Q: What does DFT (r2SCAN) give for CaIr2Ga2 intermetallic (I4/mmm)?
A: The unit cell volume (10 atoms) is 181.2 Å³ and the volume per atom is 18.12 Å³.

Q: What does MACE-MPA-0 (machine-learned potential) give for In5ScN6 (indium scandium nitride) (Pmm2)?
A: The conventional cell volume (Z = 1) is 191.4 Å³.

Task: estimate the PBEsol+D3(BJ) result for cubic potassium cadmium fluoride (Pm-3m).
Answer: unit cell volume 82.57 Å³ and number of formula units Z 1

Task: estimate the CHGNet 0.3.0+D3(BJ) (machine-learned potential) result for ordered Rb0.5Na0.5F (R-3m).
Answer: unit-cell volume (hexagonal axes, 12 atoms) 204.6 Å³ and volume per atom 17.05 Å³

Q: What does DFT (PBEsol) give for KCsH2Cl4 (I422)?
A: The unit cell volume is 426.5 Å³, the number of atoms in the cell is 16 and the volume per atom is 26.66 Å³.

Q: What does DFT (PBEsol) give for Ca2BaI5Br (Cm)?
A: The unit cell volume (Z = 2) is 761.5 Å³.

Task: estimate the vdW-DF2 result for YPtSb (F-43m).
Answer: cell volume V (12 atoms) 316.6 Å³

Task: estimate the DFT (r2SCAN) result for Cs2Mn3S4 (Ibam).
Answer: volume of the unit cell 954.7 Å³, number of atoms in the cell 36 and volume per atom 26.52 Å³

Task: estimate the PET-OMat-S (machine-learned potential) result for AuSn2Te3 (gold tin telluride) (Immm).
Answer: cell volume 351.8 Å³ and number of atoms in the cell 12

Q: What does PET-OMat-S (machine-learned potential) give for V6Ge2P (P-62m)?
A: The volume of the conventional unit cell (9 atoms) is 122.0 Å³.

Task: estimate the r²SCAN+rVV10 result for Cs3InI4 (cesium indium iodide) (Im-3m).
Answer: unit-cell volume (Z = 2) 707.2 Å³ and volume per atom 44.20 Å³

Task: estimate the DFT (r2SCAN) result for orthorhombic distrontium silicide (Pnma).
Answer: conventional cell volume 400.2 Å³ and number of formula units Z 4

Q: What does PET-MAD-S 1.6 (machine-learned potential) give for HfZrO4 (Pc)?
A: The unit cell volume (12 atoms) is 135.1 Å³.

Task: estimate the hybrid DFT (HSE06) result for ordered Sn0.5Si0.5 (P63mc).
Answer: unit cell volume (4 atoms) 108.4 Å³

Q: What does DFT (r2SCAN) give for BiScO2 (bismuth scandium oxide) (R-3m)?
A: The volume of the unit cell (hexagonal axes) is 191.4 Å³ and the number of formula units Z is 3.

Task: estimate the DFT (r2SCAN) result for HfSiC2 (P63mc).
Answer: volume of the conventional unit cell 104.9 Å³ and number of formula units Z 2

Task: estimate the DFT (r2SCAN) result for CaIn3 intermetallic (P63/mmc).
Answer: cell volume (8 atoms) 207.3 Å³

Task: estimate the DFT (PBE) result for Al2GaN3 (Immm).
Answer: conventional cell volume 106.8 Å³ and number of atoms in the cell 12

Q: What does DFT (r2SCAN) give for cubic perovskite NpBaO3?
A: The cell volume is 85.42 Å³ and the number of atoms in the cell is 5.

Task: estimate the SevenNet-0 (machine-learned potential) result for TiCdTeO6 (P312).
Answer: volume of the conventional unit cell 115.7 Å³, number of atoms in the cell 9 and volume per atom 12.86 Å³

Task: estimate the SevenNet-0 (machine-learned potential) result for HfTi2N3 (hafnium titanium nitride) (Immm).
Answer: unit cell volume 124.9 Å³ and number of atoms in the cell 12

Task: estimate the DFT (r2SCAN) result for SnO2 (stannic oxide) (I-42d).
Answer: cell volume V 269.2 Å³, number of formula units Z 4 and volume per atom 22.44 Å³

Q: What does DFT (r2SCAN) give for BeTe (F-43m)?
A: The unit-cell volume (8 atoms) is 181.2 Å³.

Task: estimate the DFT (r2SCAN) result for Ru (ruthenium metal) (Fm-3m).
Answer: conventional cell volume 54.44 Å³ and number of atoms in the cell 4

Task: estimate the MACE-MPA-0 (machine-learned potential) result for Co2Pt2PdNi intermetallic (P4mm).
Answer: conventional cell volume (6 atoms) 80.61 Å³

Q: What does PET-MAD-S 1.6 (machine-learned potential) give for TaBGe2 (R3m)?
A: The unit cell volume (hexagonal axes, Z = 3) is 182.4 Å³.

Task: estimate the MACE-MPA-0 (machine-learned potential) result for NiFe intermetallic (Cmmm).
Answer: cell volume (Z = 6) 137.7 Å³

Task: estimate the DFT (PBEsol) result for Hg2Zn2Se3Te (Pm).
Answer: conventional cell volume 215.3 Å³ and number of formula units Z 1

Q: What does DFT (r2SCAN) give for Y4SbPS2 (P2/m)?
A: The volume of the unit cell is 190.1 Å³, the number of atoms in the cell is 8 and the volume per atom is 23.76 Å³.

Task: estimate the BEEF-vdW result for BaCdAg2Zn (F222).
Answer: conventional cell volume 541.0 Å³ and number of atoms in the cell 20

Q: What does DFT (r2SCAN) give for Te (tellurium) (Pm-3m)?
A: The unit cell volume (1 atom) is 32.38 Å³.

Task: estimate the HSEsol+SOC result for Sc6Te5 (scandium telluride) (C2/m).
Answer: cell volume V (Z = 2) 543.2 Å³